Calculated properties

formula, space group, system, theory, result
IrCu, -, "(100) film, about 11 Å thick ({111} on the underlying cubic axes), with Pt for the outermost Cu", DFT-HSE06, computed band gap 0.0 eV
monoclinic TiWCoAg, "Pm, #6", -, DFT-r2SCAN, density of states within about 0.4 eV of the Fermi level 0.692 states/eV per atom; shear modulus (Hill average) 59.95 GPa; Young's modulus (Hill average) 160.9 GPa; highest zone-centre vibration of the computed cell 316.2 cm⁻¹; Poisson's ratio (Hill average) 0.342; longitudinal speed of sound in a polycrystal 4.747 km/s